Computed values

r2SCAN+U gives Sr6InCr(BO3)6 (No. 148) an energy separation between the spin-up and spin-down valence band maxima of 0.51 eV and a spin splitting between the conduction band edges of 0.48 eV.